Simulation summary

[MACE-MPA-0 (machine-learned potential)] InGaO3 (R3): cell volume V (hexagonal axes) = 370.2 Å³, number of atoms in the cell = 30
[Stillinger-Weber (force field)] Cd2Hg2SeS2Te (Pm): cell volume V = 221.4 Å³, number of formula units Z = 1
[r2SCAN meta-GGA] MnPdGe2 (Pmn2_1): cell volume V (8 atoms) = 127.0 Å³
[PBEsol+D3(BJ)] KAlSi (F-43m): cell volume V = 281.8 Å³, number of atoms in the cell = 12
[HSE06 hybrid DFT] SrPb4SeS4 (Imm2): cell volume V (Z = 2) = 547.3 Å³
[PET-MAD-S 1.6 (machine-learned potential)] SrNbNO2 (Ima2): cell volume V = 269.5 Å³, number of formula units Z = 4
[PET-MAD-S 1.6 (machine-learned potential)] Mg2CdZnS4 (R3m): cell volume V (hexagonal axes) = 430.3 Å³, number of formula units Z = 3, volume per atom = 17.93 Å³
[DFT (PBEsol)] HfTi2Zr3N4 (Cm): cell volume V = 261.9 Å³, number of formula units Z = 2
[r2SCAN meta-GGA] PtCrO4 (I4_1md): cell volume V = 244.3 Å³, number of atoms in the cell = 24, volume per atom = 10.18 Å³
[r2SCAN meta-GGA] Mn2Hg5 (P4/mbm): cell volume V (14 atoms) = 294.6 Å³
[vdW-DF-cx] YSc6InN8 (Cmmm): cell volume V (Z = 2) = 380.8 Å³, volume per atom = 11.90 Å³
[r2SCAN meta-GGA] W5Si3 (I4/mcm): cell volume V = 463.4 Å³, number of formula units Z = 4
[r2SCAN+rVV10] UNSe (P4/nmm): cell volume V (Z = 2) = 102.5 Å³
[r2SCAN meta-GGA] Ca3Ag3In8 (Immm): cell volume V (28 atoms) = 681.0 Å³
[DFT (PBEsol)] Y2ScInO (P4/mmm): cell volume V (5 atoms) = 98.81 Å³
[r2SCAN+rVV10] CsAg3Se2 (C2/m): cell volume V (24 atoms) = 614.2 Å³, volume per atom = 25.59 Å³
[r2SCAN meta-GGA] MgCd3S4 (P-43m): cell volume V = 197.4 Å³, number of formula units Z = 1, volume per atom = 24.67 Å³
[WC] ZnPtF6 (R-3): cell volume V (hexagonal axes, 24 atoms) = 294.4 Å³
[r2SCAN meta-GGA] Sr3SnOS4 (Cmc21): cell volume V = 883.1 Å³, number of atoms in the cell = 36, volume per atom = 24.53 Å³
[r2SCAN+U] TlPu2O6 (P312): cell volume V = 132.9 Å³, number of atoms in the cell = 9
[SevenNet-l3i5 (machine-learned potential)] Pt6Cu8SnPb (P-1): cell volume V (Z = 1) = 235.4 Å³, volume per atom = 14.71 Å³
[HSE12] ZnGa7 (Fm-3m): cell volume V = 574.9 Å³, number of atoms in the cell = 32
[r2SCAN meta-GGA] GaAl4N2Sb3 (I-4m2): cell volume V = 389.2 Å³, number of formula units Z = 2
[r2SCAN meta-GGA] CaLaZn2Ga2 (P-3m1): cell volume V = 133.6 Å³, number of formula units Z = 1
[DFT (PBEsol)] MgRuAs (P4/nmm): cell volume V = 101.3 Å³, number of atoms in the cell = 6
[DFT (PBEsol)] RbPbIrH6 (P3m1): cell volume V = 125.1 Å³, number of atoms in the cell = 9, volume per atom = 13.90 Å³
[r2SCAN meta-GGA] NdCuAl (P-62m): cell volume V = 183.8 Å³, number of atoms in the cell = 9, volume per atom = 20.42 Å³
[OFR2] Fr2Na3Br2Cl3 (Cm): cell volume V (20 atoms) = 628.7 Å³
[r2SCAN meta-GGA] Sc3InCr2O12 (Amm2): cell volume V = 426.1 Å³, number of formula units Z = 2
[DFT (PBEsol)] AlNi2Cu2 (R-3m): cell volume V (hexagonal axes, Z = 3) = 172.1 Å³
[r2SCAN meta-GGA] CsKOsO4 (I-4): cell volume V (14 atoms) = 359.2 Å³, volume per atom = 25.66 Å³
[PET-OMat-S (machine-learned potential)] Cu6PtNi (P-6m2): cell volume V (Z = 1) = 98.00 Å³